VAu3 [Pm-3m, No. 221]
functional: DFT-PBE
volume of the conventional unit cell (4 atoms): 69.92 Å³